First-principles data

Task: estimate the r2SCAN+rVV10 result for triclinic GeNbTe4Ti (space group P-1, No. 2).
Answer: maximum atomic magnetic moment μ_max 0.29 μ_B, spontaneous magnetization 0.00 T, magnitude of the spin polarisation P at the Fermi energy 0.00 % and energetic preference for ferromagnetism over the lowest-lying alternative ordering -5 meV per magnetic atom